Within r2SCAN+rVV10 with HSE06 band edges, Fm-3m Cs2GeF6(110) on Pnma LaYO3(001) is found to have a barrier height for holes going from Cs2GeF6 to LaYO3 of -5.82 eV and a barrier height for electrons going from LaYO3 to Cs2GeF6 of -3.38 eV.
Within r2SCAN+rVV10 with HSE06 band edges, Fm-3m Li2O(111) on P42/mnm SnO2(101) is found to have a barrier height for holes going from Li2O to SnO2 of 1.77 eV and a barrier height for electrons going from SnO2 to Li2O of 5.59 eV.
the Cs2PaF7(001)/RbAlF4(111) heterointerface was studied in r2SCAN+rVV10 with HSE06 band edges, where its barrier height for holes going from Cs2PaF7 to RbAlF4 equals -0.314 eV and its barrier height for electrons going from RbAlF4 to Cs2PaF7 equals -4.12 eV.
Within r2SCAN+rVV10 with HSE06 band edges, the CeO2(111)/TiS2(0001) heterointerface is found to have a barrier height for holes going from CeO2 to TiS2 of -2.40 eV and a barrier height for electrons going from TiS2 to CeO2 of 0.46 eV.
Within r2SCAN+rVV10, the cubic CdSe(110)/ZnTe(110) heterointerface is found to have a barrier height for holes going from CdSe to ZnTe of -0.84 eV. As measured, the interface of ZnTe with CdSe (zincblende) has a valence band offset of 0.64 eV (in size, film, type II alignment, x-ray photoelectron spectroscopy).
the KNbO3(010)/SnO2(100) heterointerface was studied in r2SCAN+rVV10 with HSE06 band edges, where its barrier height for holes going from KNbO3 to SnO2 equals 0.225 eV and its barrier height for electrons going from SnO2 to KNbO3 equals 0.663 eV.
Within r2SCAN+rVV10 with HSE06 band edges, F-43m InAs(110) on I-42d CuGaTe2(110) is found to have a barrier height for holes going from InAs to CuGaTe2 of -0.18 eV.
the CdCN2(01-12)/MoSe2(0001) heterointerface was studied in r2SCAN+rVV10 with HSE06 band edges, where its barrier height for holes going from CdCN2 to MoSe2 equals -0.03 eV and its barrier height for electrons going from MoSe2 to CdCN2 equals 2.17 eV.
Within r2SCAN+rVV10 with HSE06 band edges, the LaCuO2(01-12)/WS2(0001) heterointerface is found to have a barrier height for holes going from LaCuO2 to WS2 of -0.0743 eV and a barrier height for electrons going from WS2 to LaCuO2 of 2.24 eV.
Within r2SCAN+rVV10 with HSE06 band edges, the Ca3BN3(110)/hexagonal CuI(10-10) heterointerface is found to have a barrier height for holes going from Ca3BN3 to CuI of 1.20 eV and a barrier height for electrons going from CuI to Ca3BN3 of -0.0997 eV.
the BaMg2As2(0001)/LaYO3(110) heterointerface was studied in r2SCAN+rVV10 with HSE06 band edges, where its barrier height for holes going from BaMg2As2 to LaYO3 equals 2.50 eV and its barrier height for electrons going from LaYO3 to BaMg2As2 equals -2.28 eV.
Within r2SCAN+rVV10 with dielectric-dependent hybrid r2SCAN band edges, the CuAlSe2(110)/Si3Ge(112) [diamond structure (110)] heterointerface (remark: not checked against measurements) is found to have a barrier height for holes going from CuAlSe2 to Si3Ge of -1.06 eV and a barrier height for electrons going from Si3Ge to CuAlSe2 of 0.70 eV.
Within r2SCAN+rVV10 with HSE06 band edges, the SnSe2(0001)/SiS2(110) heterointerface is found to have a barrier height for holes going from SnSe2 to SiS2 of 0.467 eV and a barrier height for electrons going from SiS2 to SnSe2 of -2.14 eV.
Within r2SCAN+rVV10 with HSE06 band edges, the BaGeF6(01-12)/AlF3(10-14) heterointerface is found to have a barrier height for holes going from BaGeF6 to AlF3 of 1.29 eV and a barrier height for electrons going from AlF3 to BaGeF6 of -0.90 eV.
Within HSE06, the InAs(100)/InGaAs2(001) [zincblende (100)] heterointerface, coincidence cell 4 (remark: not checked against measurements) is found to have a barrier height for holes going from InAs to InGaAs2 of -0.05 eV and a barrier height for electrons going from InGaAs2 to InAs of -0.35 eV.
the Ca2SiO4(110)/BaAgSb(10-12) heterointerface was studied in r2SCAN+rVV10 with HSE06 band edges, where its barrier height for holes going from Ca2SiO4 to BaAgSb equals -3.19 eV and its barrier height for electrons going from BaAgSb to Ca2SiO4 equals 2.39 eV.